Within r2SCAN meta-GGA, the (10-2) monoclinic K2AgF4 surface (terminated by K over F and F) is found to have a surface energy per unit area of 0.21 J m⁻².
the (100) Zr5AlSn2 surface [No. 140] was studied in GGA-PBEsol, where its surface energy per unit area equals 1.75 J m⁻².
Within r2SCAN meta-GGA, the (01-18) La2MgNi9 surface [No. 160] is found to have a surface energy per unit area of 1.60 J m⁻².
Within r2SCAN meta-GGA, the (111) cubic pyrochlore Sc2Ge2O7 surface (remark: may be polar) is found to have a surface energy per unit area of 1.94 J m⁻².
Within r²SCAN+rVV10, the (0001) Sr2Ca3As3 surface [No. 193] is found to have a surface energy per unit area of 0.68 J m⁻².
the (001) BaSr3HfTiO8 surface [No. 38] was studied in r2SCAN meta-GGA, where its surface energy per unit area equals 0.73 J m⁻².
Within r2SCAN meta-GGA, the (101) Mn7Ni8Al5 surface [No. 123] is found to have a surface energy per unit area of 1.89 J m⁻².
Within r2SCAN meta-GGA, the (010) surface of Au4Al [Cmmm] (19.5 Å film) is found to have a surface energy per unit area of 1.01 J m⁻².
Within SevenNet-0 (machine-learned potential), the (110) Hf4CN3 surface [No. 123] (d_slab = 9.1 Å) is found to have a surface energy per unit area of 1.20 J m⁻².
Within r2SCAN meta-GGA, the (10-11) Ni surface [No. 194] (terminated by a half layer of Ni over Ni and Ni) is found to have a surface energy per unit area of 2.31 J m⁻². When Ni (Fm-3m) is measured, the mean surface energy is 2.28 J/m².
the (001) Au3Ag2Zn2 surface [No. 12] (d_slab = 12.6 Å) was studied in r2SCAN meta-GGA, where its surface energy per unit area equals 1.18 J m⁻².
the (110) CsAgSn2 surface [No. 227] was studied in r2SCAN meta-GGA, where its surface energy per unit area equals 0.36 J m⁻².
Within r2SCAN meta-GGA, the (10-11) YNi4Ga6 surface [No. 187] (treated as non-magnetic) is found to have a surface energy per unit area of 1.46 J m⁻².
Within r2SCAN meta-GGA, the (02-21) Y2OsIr3 surface [No. 166] is found to have a surface energy per unit area of 2.15 J m⁻².
Within r2SCAN meta-GGA, the (010) Sr5NiPd3Zn surface [No. 36] (treated as non-magnetic) is found to have a surface energy per unit area of 0.38 J m⁻².
The (20-1) surface of La4N2Se2S [C2/m] (ending in half a plane of S over La) was studied in r2SCAN meta-GGA, where its surface energy per unit area equals 0.60 J m⁻².